Computed values

Calculations on Y2Rh5Zn2Sn (P4/mbm) with DFT (r2SCAN) yield an interband ε2 (3 eV) of 11 and an interband ε2 (5 eV) of 9.6. With DFT (r2SCAN), we obtain for V4NiAuC2 (P-6m2) an interband ε2 (3 eV) of 16 and an interband ε2 (5 eV) of 9.5. Calculations on BaCaMg (P4/nmm) with DFT (r2SCAN) yield an interband ε2 (0.5 eV) of 62, an interband ε2 (0.75 eV) of 45, an interband ε2 (1 eV) of 26, an interband ε2 (1.25 eV) of 18, an interband ε2 (1.5 eV) of 12 and an interband ε2 (2 eV) of 6.7. With DFT (r2SCAN), we obtain for Ti6CBi (R-3m) an interband ε2 (3 eV) of 12 and an interband ε2 (5 eV) of 9.2. Calculations on CeY2N3 (P-3m1) with DFT (r2SCAN) yield an interband ε2 (0.5 eV) of 18, an interband ε2 (0.75 eV) of 8.7, an interband ε2 (1 eV) of 3.6, an interband ε2 (1.25 eV) of 3.5, an interband ε2 (1.5 eV) of 2.2 and an interband ε2 (2 eV) of 3.6. With DFT (r2SCAN), we obtain for La4Pd3Ge (Pmm2) an interband ε2 (3 eV) of 11 and an interband ε2 (5 eV) of 7.2. Calculations on La3Zn2Al (P-3m1) with DFT (r2SCAN) yield an interband ε2 (0.5 eV) of 43, an interband ε2 (0.75 eV) of 26, an interband ε2 (1 eV) of 34, an interband ε2 (1.25 eV) of 38, an interband ε2 (1.5 eV) of 32 and an interband ε2 (2 eV) of 22. Calculations on Zr2Se2S (Immm) with DFT (r2SCAN) yield an interband ε2 (3 eV) of 6.0 and an interband ε2 (5 eV) of 7.1. With DFT (r2SCAN), we obtain for ordered SrPt2Sn1.5Si0.5 (P-4m2) an interband ε2 (3 eV) of 6.0 and an interband ε2 (5 eV) of 6.4. Calculations on Ca2RuPt3Ge4 (P-4m2) with DFT (r2SCAN) yield an interband ε2 (0.5 eV) of 36, an interband ε2 (0.75 eV) of 48, an interband ε2 (1 eV) of 33, an interband ε2 (1.25 eV) of 29, an interband ε2 (1.5 eV) of 29 and an interband ε2 (2 eV) of 19. With DFT (r2SCAN), we obtain for Ba2Ag5GaAl4 (Amm2) an interband ε2 (3 eV) of 14 and an interband ε2 (5 eV) of 4.6. With DFT (r2SCAN), we obtain for Sr4Ga2Si5 (P2/m) an interband ε2 (3 eV) of 9.0 and an interband ε2 (5 eV) of 7.5.